First-principles data

formula; symmetry; case; method; remark; result
bcc Ta(100)/cubic HfN(100) interface; -; -; r2SCAN+rVV10; -; "work of separation 5.00 J m⁻²; d_min (film–substrate) 2.21 Å; contact potential difference 2.08 eV"
MgPtCuAu; No. 47; -; r²SCAN; -; "C44 95.3 GPa; C55 81.5 GPa; C66 70.4 GPa"
La2Ni3IrSi4; No. 115; -; r²SCAN; -; "C11 245 GPa; C12 63.5 GPa; C13 103 GPa; C33 198 GPa; C44 103 GPa; C66 50.4 GPa"
Cu5Sn2S7; No. 5; -; r²SCAN; metallic, and in good metals electrons carry most of the heat; "B/G 2.67; P-wave velocity VP 4.98 km s⁻¹; shear wave velocity 2.49 km s⁻¹; average speed of sound 2.79 km s⁻¹; Debye temperature θD 308 K; κL,min 0.76 W m-1 K-1"
Y6Si2BiTe3; No. 12; -; r2SCAN+rVV10; -; "Y 4d orbital occupancy per atom 2.0; centre of gravity of the occupied Y 4d states with respect to the Fermi energy -2.83 eV; Si 3p orbital occupancy per atom 3.3; centre of gravity of the occupied Si 3p states with respect to the Fermi energy -1.77 eV; Bi 6s orbital occupancy per atom 1.6; centre of gravity of the occupied Bi 6s states with respect to the Fermi energy -11.24 eV"
Ba5Sb4; No. 64; evaluated at temperature T = 300 K; r2SCAN+rVV10; -; "a-axis lattice thermal conductivity 0.93 W m-1 K-1; κph ∥ b 0.90 W m-1 K-1; lattice thermal conductivity along [001] 1.0 W m-1 K-1"
M'-thulium orthotantalate; -; -; r²SCAN; -; "rms vibrational amplitude of Tm in the a direction at 298 K 0.060 Å; RMS atomic displacement (Tm, b axis, 298 K) 0.064 Å; root-mean-square displacement of thulium along the c axis at 298 K 0.061 Å; rms vibrational amplitude of Ta in the a direction at 298 K 0.055 Å; RMS atomic displacement (Ta, b axis, 298 K) 0.058 Å; root-mean-square displacement of tantalum along the c axis at 298 K 0.052 Å"
K2CeO3; No. 12; -; r²SCAN; -; "electron density-of-states effective mass 23 m_e; effective density of states in the conduction band at 300 K 2.7e+21 cm^-3; E_CB2 − E_CB1 0.00 eV; hole effective mass mp* 7.1 m_e; mh* (DOS) 6.5 m_e; 300 K effective density of valence-band states NV 4.1e+20 cm^-3"
CdAlI4; No. 2; -; r2SCAN+rVV10; -; "avg. Bader vol. (Cd) 28.1 Å^3; avg. Bader vol. (Al) 6.7 Å^3; avg. Bader vol. (I) 49.4 Å^3"
B2PN; No. 122; -; LDA; -; "min. optical phonon freq. at Γ (imag. as negative) 397.8 cm-1; ε∞ (isotropic average) 7.718; long-wavelength refractive index n∞ averaged over polarisation directions 2.778; extraordinary minus ordinary refractive index -0.005"
monoclinic lanthanum monosilicate; -; substitutional Al impurity at the Si site, at the defect's most favorable μ limit; r2SCAN with HSE06 band edges; further charges may be stable; formation energy with the Fermi level at midgap -0.42 eV
MnTe5; Cmmm; -; r2SCAN+rVV10; -; net spin moment 0.0 μB per atom
SrNiGe2; No. 63; -; PBEsol+DMFT; -; "largest persistent d-electron local moment in the paramagnet 0.063 Bohr magnetons; largest instantaneous d-shell moment m_inst 0.975 Bohr magnetons; QP mass enhancement 1.126"
AgBrF5; No. 2; -; r2SCAN+rVV10; -; "m*h (∥ [101]) 0.71 m_e; effective hole mass at 5 degrees from the direction perpendicular to the a–c plane 9.7 m_e; effective hole mass 16° away from the [10−1] direction 23 m_e"
FeIr4; No. 87; j: 0.62, double counting: fixed, bands: pbesol, kelvin: 600; PBEsol+DMFT at 600 K with J = 0.62 eV and a fixed double counting, paramagnetic; -; "DMFT gap in the paramagnetic phase 0.0 eV; correlation-induced mass enhancement calculated with DMFT 1.42; DMFT electronic specific heat coefficient per formula unit 19.9 mJ/(mol K²); largest PM-state long-lived site magnetic moment along one axis calculated with DMFT 0.86 Bohr magnetons; highest DMFT-calculated instantaneous local moment along the quantization axis 1.97 Bohr magnetons"
Cs2TlFeF6; No. 225; -; r2SCAN+U and HSE06; -; ωLO,max 510 cm-1
B_Si substitutional impurity at the TiSi(001)∥Si(111) interface; -; areal density 1.95 × 10¹⁴ cm⁻²; r²SCAN; "another sort of site lies lower; the contact is strongly strained; a lone dopant may differ; an idealized interface; this method failed its lab check"; "interstitial site energy in the bulk-like region of TiSi, referenced to the main interfacial site 0.30 eV; energy at the Si site in bulk TiSi relative to the main interface site 0.73 eV"
MgCdSSe; No. 156; (0001)-plane biaxial strain: -1.5%; WC; -; calculated bandgap energy 1.2 eV
Y2PdGe; P21/m; -; r²SCAN; -; incompressibility 86 GPa
ammonium beryllium borate fluoride; No. 146; -; r2SCAN+rVV10; -; "centroid of the N-projected phonon DOS 643 cm-1; centroid of the H-projected phonon DOS 1749 cm-1; centroid of the Be-projected phonon DOS 705 cm-1; centroid of the B-projected phonon DOS 936 cm-1; centroid of the O-projected phonon DOS 572 cm-1; centroid of the F-projected phonon DOS 283 cm-1"
Y3BiO7; Cmcm; electrons; r2SCAN + SOC; -; "maximum S²σ/τ at 300 K 3.2 ×10¹⁰ W/(m K² s); maximum S²σ/τ at 600 K 8.3 ×10¹⁰ W/(m K² s); maximum S²σ/τ at 900 K 13 ×10¹⁰ W/(m K² s)"
BaSc2O(BO3)2; No. 155; -; r²SCAN; -; "E_above_hull 137 meV atom⁻¹; cohesive energy 6.70 eV atom⁻¹; volumetric mass density 2.82 g cm⁻³"
wadsleyite (dimagnesium silicate); -; (001) slab, terminated by half a layer of Mg4O4 over 2 O, from the bulk band edges; r²SCAN; -; surface IP 7.3 eV
cubic CuBr(110)/hexagonal MoSe2(0001) heterostructure; -; -; r2SCAN+rVV10 with HSE06 band edges; -; "valence band lineup (CuBr measured from MoSe2) 0.07 eV; conduction band lineup (CuBr measured from MoSe2) 0.86 eV"
RhZn2Ga; P63/mmc; -; r²SCAN; -; "reflectivity (450 nm) 47 %; reflectivity (550 nm) 42 %; reflectivity (633 nm) 49 %; reflectivity (650 nm) 51 %"
V5MoGe2; No. 115; -; r²SCAN; metallic, and in good metals electrons carry most of the heat; "B/G 2.20; P-wave velocity VP 6.63 km s⁻¹; shear wave velocity 3.52 km s⁻¹; average speed of sound 3.94 km s⁻¹; Debye temperature θD 492 K; κL,min 1.3 W m-1 K-1"
TbNiAl4Ge2; No. 166; -; r²SCAN; -; room-temperature resistivity 15 μΩ-cm
potassium metagallate; No. 164; -; PBEsol; -; "elastic modulus C33 278.5 GPa; elastic modulus C44 37.85 GPa; νH 0.283; vL (polycrystal) 6.355 km s⁻¹; transverse wave speed cT in a polycrystalline solid 3.493 km s⁻¹; elastic Debye temperature θD 503.7 K"
C10H10N2NiS8; No. 14; -; r2SCAN+rVV10; -; "electron mass 8° off the c-axis 1.5 m_e; effective mass of conduction electrons along a direction inclined 8° to the reciprocal lattice vector a* 11 m_e; electron effective mass along the b axis 19 m_e"
tetragonal Sr2TiO4(001)/trigonal Si3N4(10-10) heterostructure; -; -; r2SCAN+rVV10 with HSE06 band edges; -; "valence band lineup (Sr2TiO4 measured from Si3N4) -0.62 eV; conduction band lineup (Sr2TiO4 measured from Si3N4) -3.23 eV"
Ti2TaWN4; No. 139; -; PBEsol; -; min. optical phonon freq. at Γ (imag. as negative) -187.1 cm-1
CaCrGe2O6; No. 14; -; HSE06; -; magnitude of the largest Cr magnetic moment within atomic spheres 3.08 Bohr magnetons